[PBEsol] InCuAg2S4 (I-42m, no. 121): enthalpy of formation = -0.23 eV atom⁻¹
[r2SCAN with HSE06 band edges] VInO4-V, Sn dopant on an In site (remark: further charges may be stable): (+/0) charge transition level above the VBM = 2.69 eV, donor ionization energy (+/0) = 0.35 eV
[r2SCAN] CaTlIO6 (P-31c, no. 163): mean Tl Bader volume = 16.0 Å³, mean Ca Bader volume = 12.6 Å³, mean I Bader volume = 8.4 Å³, mean O Bader volume = 14.8 Å³
[r2SCAN] SiGe (F-43m), Ni migration by the interstitial mechanism, ordered zinc-blende, charge 0: migration energy (Em) for three-dimensional transport = 0.39 eV
[r2SCAN] SnCu3F8 (C222, no. 21): d ln M/d ln V = -0.11, modulus of hydrostatic compression = 37.7 GPa
[PET-OMat-S (machine-learned potential)] La2CuPtAu2Ge4 (C222): volume per atom = 20.2 A^3/atom
[SCAN] Pb4SSeTe2 (R-3m, no. 166), neutral antisite Te on the Pb sublattice (next to 3 Se and 3 Te), relative to the pure elements, supercell of 32 atoms (remark: doubtful: it includes the strain energy of another functional's geometry): defect formation enthalpy ΔHf = 1.95 eV
[r2SCAN] SnHf2B (R-3m, no. 166): intraband plasma frequency = 4.26 eV, rms Fermi velocity ⟨v_F²⟩^(1/2) = 7.45 ×10⁵ m/s, product of electrical resistivity ρ and carrier mean free path λ = 20.6 ×10⁻¹⁶ Ω m², smallest intraband plasma frequency = 2.28 eV, maximum plasma energy ħω_p = 4.97 eV, electrical resistivity times electron mean free path (ρ·λ) for transport along the best axis = 15.5 ×10⁻¹⁶ Ω m²